DFT results

Tl₂C₁₅F₂ (#6) / r2SCAN+rVV10 / E_form -0.38 eV atom⁻¹